{"compound": "TiWRuC", "space_group": "No. 186", "method": "DFT-PBEsol", "lowest q = 0 optical phonon frequency ν_opt (minus sign if imaginary) [1/cm]": 41.51, "basal-plane ρ_e-ph at room temperature [micro-ohm cm]": 31.91, "c-axis resistivity due to electron-phonon scattering at room temperature [micro-ohm cm]": 53.19, "e-ph coupling constant": 0.687, "300 K electron mean free path [nm]": 2.807}
{"compound": "rock-salt LaTe", "space_group": "No. 225", "system": "-1.5% biaxial strain in the (111) plane", "method": "DFT-PBEsol", "lowest q = 0 optical phonon frequency ν_opt (minus sign if imaginary) [1/cm]": 156.6, "basal-plane ρ_e-ph at room temperature [micro-ohm cm]": 22.21, "c-axis resistivity due to electron-phonon scattering at room temperature [micro-ohm cm]": 21.63, "e-ph coupling constant": 0.367, "300 K electron mean free path [nm]": 6.555, "measured": "unstrained LaTe (NaCl type, Fm-3m): resistivity 50 μΩ cm"}
{"compound": "TiMoN", "space_group": "No. 119", "method": "DFT-PBEsol", "lowest q = 0 optical phonon frequency ν_opt (minus sign if imaginary) [1/cm]": 177.8}
{"compound": "Sc₂Si", "space_group": "No. 194", "method": "PET-OMAD-S (machine-learned potential)", "lowest q = 0 optical phonon frequency ν_opt (minus sign if imaginary) [1/cm]": 151.7}